Computed values

* Cs2ZnSiS4 [Fddd]: r²SCAN+rVV10 shortest Si–S bond length 2.14 Å, shortest Zn–S bond length 2.33 Å, shortest Cs–S bond length 3.53 Å
* Ti₅Sn₃As [P6₃/mcm]: r²SCAN shortest Ti–As bond length 2.56 Å, dNN(Ti–Ti) 2.79 Å, shortest Ti–Sn bond length 2.81 Å
* YRh2GaGe [I4mm]: r²SCAN shortest Rh–Ge bond length 2.42 Å, shortest Rh–Ga bond length 2.45 Å, shortest Y–Ga bond length 3.20 Å
* Sn₆PTe₃Se₂ [C2/m]: r²SCAN+rVV10 shortest Sn–P bond length 2.83 Å, shortest Sn–Se bond length 2.98 Å, shortest Sn–Te bond length 3.08 Å
* Ag₆InGa₁₂ [R-3m]: r²SCAN dNN(Ga–Ga) 2.69 Å, shortest Ag–Ga bond length 2.73 Å, shortest In–Ga bond length 2.78 Å
* Bi2NiZrO6 [P21/c]: r²SCAN+U shortest Ni–O bond length 2.10 Å, shortest Zr–O bond length 2.10 Å, shortest Bi–O bond length 2.23 Å
* Cs₃RbAg₂F₉ [P-3m1]: r²SCAN shortest Ag–F bond length 2.10 Å, shortest Rb–F bond length 2.61 Å, shortest Cs–F bond length 3.13 Å
* C32H20Cl4F6N4NiS2 [P-1]: r²SCAN+rVV10 shortest Ni–C bond length 1.83 Å